Task: estimate the r²SCAN+U result for MgMnScO₄ (P4/nmm).
Answer: cell volume 151.2 Å³, number of atoms in the cell 14 and volume per atom 10.80 Å³

Task: estimate the DFT (r2SCAN) result for Ti₃WGe₄Sb₄ (P4/nmm).
Answer: cell volume 446.6 Å³ and number of atoms in the cell 24

Task: estimate the DFT (LDA) result for HfSi (Cmmm).
Answer: cell volume 66.09 Å³ and number of atoms in the cell 4

Q: What does DFT (r2SCAN) give for Tb (Fm3̄m)?
A: The cell volume is 127.6 Å³, the number of atoms in the cell is 4 and the volume per atom is 31.89 Å³.

Task: estimate the DFT (r2SCAN) result for La₆AsP₄Bi (C2/m).
Answer: cell volume 710.7 Å³, number of atoms in the cell 24 and volume per atom 29.61 Å³

Q: What does DFT (r2SCAN) give for Ti₃Mo₂WB₆ (C2)?
A: The cell volume (24 atoms) is 246.0 Å³ and the volume per atom is 10.25 Å³.

Q: What does PBEsol+D3(BJ) give for Cd₄GeSiO₈ (P3m1)?
A: The cell volume is 184.5 Å³, the number of formula units Z is 1 and the volume per atom is 13.18 Å³.

Task: estimate the DFT (r2SCAN) result for Cu4CdZnGe2O8 (Pbcm).
Answer: cell volume 748.8 Å³, number of formula units Z 4 and volume per atom 11.70 Å³